When PuGaIn$_2$I$_6$ (space group R3, No. 146) is calculated with r2SCAN+rVV10 shifted to the HSE06 gap, the computed E$_{onset}$ − E$_g$ is 0.16 eV, the optical absorption edge at 10 μm⁻¹ (direct transitions only) is 3.93 eV, the direct optical absorption coefficient α at λ = 589 nm is 0.92 per μm and the maximum theoretical PV efficiency for a 0.5-micrometer-thick absorber (direct absorption only) is 17.1 %.
We ran r2SCAN on Pt$_5$Rh$_2$Ti (space group Pbam, No. 55) and found that its avg. Bader vol. (Ti) is 8.6 Å3, its avg. Bader vol. (Rh) is 14.2 Å3 and its avg. Bader vol. (Pt) is 16.3 Å3.